First-principles data

According to LAK, Mn3Ru (space group Pm-3m) (remark: doubtful: a missing or small moment may come from starting with too little spin, or none) has a cell volume of 46.95 Å³ and a number of atoms in the cell of 4.